H3 In1 (Pm3̄m) / DFT (PBE) / unit cell volume: 57.55 Å³ / number of atoms in the cell: 4